[r2SCAN+U, for one domain at 0 K] Li8CoO6 (space group #185): absolute value of the piezoelectric charge constant d33 along the c axis = 0.1 pC/N